crystal	space group	theory	volume [Å3/atom]
TlAuPSe₂S	C2/m	r²SCAN+rVV10	25.3